{"compound": "CaFeRhP2", "space_group": "I-4m2", "method": "r²SCAN", "unit-cell volume [Å³]": 150.7, "number of atoms in the cell": 10, "volume per atom [Å³]": 15.07}